First-principles data

Within r2SCAN, copper containing dissolved beryllium at 450 kelvin is found to have a ΔG_seg (bulk → GB) of -0.412 eV, an E_seg,min of -0.595 eV and a solute misfit volume of -2.80 Å^3. nickel containing dissolved zirconium at 450 kelvin was studied in r2SCAN, where its ΔG_seg (bulk → GB) equals -1.12 eV, its E_seg,min equals -1.24 eV and its solute misfit volume equals 9.91 Å^3.